Computed values

VRu2Ga (No. 123) / PET-MAD-S 1.6 (machine-learned potential) / unit-cell volume (4 atoms) 53.91 Å³
HgS2 (No. 205) / PBE+D3(BJ) / cell volume 266.7 Å³ / number of formula units Z 4 / volume per atom 22.23 Å³
MnVO4 (No. 63) / r2SCAN+U / conventional cell volume 282.5 Å³ / number of atoms in the cell 24
TaNb5 (No. 12) / HSE06 / unit cell volume (12 atoms) 214.9 Å³
Co4NiPtCu2 (P2/m) / LDA / volume of the conventional unit cell 88.03 Å³ / number of atoms in the cell 8 / volume per atom 11.00 Å³
Rb2Be8As5P (No. 10) / PBEsol / volume of the conventional unit cell 277.1 Å³ / number of formula units Z 1 / volume per atom 17.32 Å³
NaCu15ZnBe7Si8Te32 (No. 1) / r2SCANh / volume of the conventional unit cell (Z = 1) 1638 Å³
Pd3Pt2Ag3 (Amm2) / HISS / volume of the unit cell (Z = 2) 252.3 Å³ / volume per atom 15.77 Å³
Ta5HfC3Si3 (No. 8) / SevenNet-0 (machine-learned potential) / cell volume V 342.7 Å³ / number of formula units Z 2
ZrS3 (No. 11) / r2SCAN+rVV10 / unit cell volume 167.2 Å³ / number of atoms in the cell 8
Ga3PAsSb (No. 8) / PBE+D4 / cell volume (12 atoms) 284.7 Å³
B1 MgTe / optB88-vdW / volume of the conventional unit cell (8 atoms) 217.6 Å³